Computed values

NiPd₃As₂ (Ibam, #72) was studied in r2SCAN, where its volume equals 15 Å³/atom.
Within r2SCAN+SOC, holes in La2H5 (I41/amd) (remark: The undoped crystal's own electrons and holes change the coefficient by 10 μV/K or more up to 10²¹ per cm³ at 300 K, up to 10²¹ at 600 K and up to 10²¹ at 900 K, and the second set's often at heavier doping and lower temperature too. Those values, of which some even have their sign reversed, hang on the overlap, and on giving electrons and holes the same relaxation time. r2SCAN can close a real gap. HSE06 gives these bands no gap) is found to have a Seebeck coefficient at 300 K (doping 1e+18 per cm³) of -6 μV/K, a Seebeck coefficient at 300 K (doping 1e+19 per cm³) of -6 μV/K, a Seebeck coefficient at 300 K (doping 1e+20 per cm³) of -5 μV/K and a Seebeck coefficient at 300 K (doping 1e+21 per cm³) of -2 μV/K.